{"compound": "Au5Rh", "space_group": "No. 38", "method": "r2SCAN", "electric field gradient (EFG) V_zz at rhodium nuclei [×10²¹ V/m²]": 6.55, "asymmetry parameter of the electric field gradient at Rh": 0.00}
{"compound": "CrRu3", "space_group": "Imm2", "method": "r2SCAN", "electric field gradient (EFG) V_zz at chromium nuclei [×10²¹ V/m²]": 0.88, "asymmetry parameter of the electric field gradient at Cr": 0.53, "abs(C_Q) for Cr [MHz]": 3.19, "highest pure quadrupole resonance frequency of chromium [MHz]": 1.67}